DFT results

the Ge0.4375Si0.5625/Sn0.125Si0.875 heterojunction (substrate: Si0.5Ge0.5(001)) was studied in HSE06 + spin-orbit coupling, where its conduction band offset E_c(Sn0.125Si0.875) − E_c(Ge0.4375Si0.5625) equals -0.107 eV, its valence band offset E_v(Ge0.4375Si0.5625) − E_v(Sn0.125Si0.875) equals -0.005 eV, its calculated band gap E_g of Ge0.4375Si0.5625 equals 0.955 eV and its calculated band gap E_g of Sn0.125Si0.875 equals 0.844 eV.

Within DFT (r2SCAN), Ba8PdAu4 (R-3m, #166) is found to have an E_f of -0.59 eV atom⁻¹.